Calculations on In substituting for Hf neighboring Li in an interstitial position in monoclinic hafnium oxide (space group P21/c) with HSE06 yield a pairing energy for (In_Hf-Li_i)¹⁺ formed from In_Hf⁰ + Li_i¹⁺ (positive = bound) of 0.26 eV and a pairing energy for (In_Hf-Li_i)⁰ formed from In_Hf¹⁻ + Li_i¹⁺ (positive = bound) of 0.52 eV.
Calculations on N substituting for O neighboring the O vacancy in m-zirconia with PBE0 (remark: the host may rearrange around N_O–v_O(+7); N_O–v_O(+7) may not be converged) yield a pairing energy for (N_O-V_O)⁷⁺ formed from N_O⁵⁺ + V_O²⁺ (positive = bound) of -0.91 eV.
Calculations on P substituting for Si neighboring the Ge vacancy in zincblende SiGe (long-range-ordered alloy) with HSE06 (remark: P_Si–v_Ge(-1) can rearrange into a lower defect; P_Si(+1) can rearrange into a lower defect; v_Ge(-1) can rearrange into a lower defect) yield a pairing energy for Fermi level in the middle of the gap (positive = bound) of 1.32 eV.
With HSE06, we obtain for Be substituting for Ga neighboring Mg substituting for Ga in β-gallium oxide (remark: the host may rearrange around Be_Ga–Mg_Ga(+1)) a pairing energy for (Be_Ga-Mg_Ga)¹⁺ formed from Be_Ga¹⁺ + Mg_Ga⁰ (positive = bound) of 0.74 eV.
With HSE06, we obtain for F substituting for O neighboring an O interstitial in corundum (alumina) (remark: the host may rearrange around F_O–O_i(+1)) a pairing energy for (F_O-O_i)¹⁺ formed from F_O¹⁺ + O_i⁰ (positive = bound) of 0.44 eV.
With r2SCAN, we obtain for N in an interstitial position neighboring N in an interstitial position in c-silicon a pairing energy for (N_i-N_i)⁰ formed from N_i⁰ + N_i⁰ (positive = bound) of 3.86 eV.
With PBE0, we obtain for H in an interstitial position neighboring H in an interstitial position in hexagonal lanthanum oxide a pairing energy for (H_i-H_i)²⁺ formed from H_i¹⁺ + H_i¹⁺ (positive = bound) of 0.18 eV, a pairing energy for (H_i-H_i)⁰ formed from H_i¹⁻ + H_i¹⁺ (positive = bound) of 0.52 eV and a pairing energy for (H_i-H_i)²⁻ formed from H_i¹⁻ + H_i¹⁻ (positive = bound) of -0.12 eV.
With HSE06, we obtain for F substituting for S neighboring the S vacancy in molybdenite (molybdenum disulfide) (space group P63/mmc) (remark: F_S–v_S(+1) has its parts in two layers) a pairing energy for Fermi level at the valence band maximum (positive = bound) of 0.01 eV.
With r2SCAN, we obtain for B substituting for Ga neighboring Sn substituting for Ga in wurtzite gallium nitride a pairing energy for (B_Ga-Sn_Ga)¹⁺ formed from B_Ga⁰ + Sn_Ga¹⁺ (positive = bound) of 0.11 eV.
With HSE06, we obtain for C substituting for Si neighboring F in an interstitial position in alpha-quartz silica (remark: C_Si–F_i(0) can rearrange into a lower defect; C_Si–F_i can rearrange into a lower defect; F_i can rearrange into a lower defect) a pairing energy for (C_Si-F_i)⁰ formed from C_Si⁰ + F_i⁰ (positive = bound) of 1.04 eV.
Calculations on F substituting for O neighboring Si substituting for Hf in HZO (space group Pc) (long-range-ordered alloy) with HSE06 yield a pairing energy for Fermi level at the host's own trapped hole's level (positive = bound) of 0.13 eV, a pairing energy for Fermi level in the middle of the gap (positive = bound) of 0.81 eV and a pairing energy for neutral defects (positive = bound) of 0.79 eV.
Calculations on Li substituting for Zn neighboring F in an interstitial position in IGZO (space group P2/m) (long-range-ordered alloy) with HSE06 (remark: Li_Zn–F_i(0) can rearrange into a lower defect; Li_Zn–F_i can rearrange into a lower defect; F_i can rearrange into a lower defect) yield a pairing energy for (Li_Zn-F_i)⁰ formed from Li_Zn⁰ + F_i⁰ (positive = bound) of 0.64 eV.